{"formula": "Sn3Sr2BaO9", "sg": "#5", "xc": "r²SCAN+rVV10", "cell volume (Z = 4) [Å³]": 806.4}
{"formula": "Nb5TaIr2", "sg": "P-4m2", "xc": "PBEsol", "cell volume [Å³]": 133.7, "number of formula units Z": 1}
{"formula": "Mo2HfTi2", "sg": "#166", "xc": "MACE-MPA-0 (machine-learned potential)", "cell volume (hexagonal axes, Z = 3) [Å³]": 258.4}
{"formula": "Ca2Rb2Cs3As3", "sg": "#44", "xc": "PET-MAD-S 1.6+D3(BJ) (machine-learned potential)", "cell volume (Z = 2) [Å³]": 744.8}
{"formula": "ErCr6Ge6", "sg": "P6/mmm", "xc": "PBE", "cell volume (Z = 1) [Å³]": 186.8}
{"formula": "zinc blende BiIn", "xc": "AM05", "cell volume (8 atoms) [Å³]": 307.2}
{"formula": "CoK2H5", "sg": "#123", "xc": "r2SCAN", "cell volume (8 atoms) [Å³]": 112.6}
{"formula": "monoclinic GaAlO3", "sg": "C2/m", "xc": "PET-OMat-S+D3(BJ) (machine-learned potential)", "cell volume (20 atoms) [Å³]": 204.4}
{"formula": "In4ScLuS8", "sg": "#12", "xc": "PET-MAD-S 1.6 (machine-learned potential)", "cell volume [Å³]": 675.3, "number of formula units Z": 2}
{"formula": "TlKO", "sg": "#12", "xc": "PBEsol", "cell volume [Å³]": 275.9, "number of atoms in the cell": 12}
{"formula": "PdSrBa2", "sg": "#71", "xc": "r2SCAN", "cell volume [Å³]": 391.5, "number of atoms in the cell": 8, "volume per atom [Å³]": 48.94}
{"formula": "CdCs3H5", "sg": "#140", "xc": "r²SCAN+D4", "cell volume [Å³]": 869.6, "number of atoms in the cell": 36}